Calculated properties

K₂AuP in Cmcm, No. 63 | HSE | magnetic moment 0.00 μB per formula unit
ScHfIr₄BeAl in P4/mmm, No. 123 | GGA-PBEsol | magnetic moment 0.00 μB per formula unit
La2Mn5B4 in Fmmm | r²SCAN (remark: another spin order may be lower) | magnetic moment 11.09 μB per formula unit
Na2FeO(PO4) in Pbcn | r²SCAN | magnetic moment 0.00 μB per formula unit
CsPr₃Ru₆Ir₂Si₆Sb₂ in P4̄m2, No. 115 | r²SCAN (remark: 4f moments left out) | magnetic moment 0.00 μB per formula unit
Sc2FeCoO6 in R3 | r²SCAN (remark: other calculations of this phase find no net moment) | magnetic moment 9.0 μB per formula unit
ZrTi₂VO₈ in Cm, No. 8 | GGA-PBEsol (remark: another spin order may be lower) | magnetic moment 1.00 μB per formula unit
Ti₉Mo₃Al₄ in Pmm2, No. 25 | r²SCAN | magnetic moment 0.00 μB per formula unit